Simulation summary

TiRbCsSe$_{2}$S (C2/m); HSE06; calculated smallest direct gap: 2.27 eV; calculated electronic band gap E$_{g}$ with SOC included: 2.23 eV
InPd$_{9}$Mg$_{2}$ (P4/mmm), substitutional aluminum impurity at the indium site (Al$_{\mathrm{In}}$), 1 in 4; rMS-RPBEl; average DOS within approximately ±0.4 eV of the Fermi level: 0.834 states/eV per atom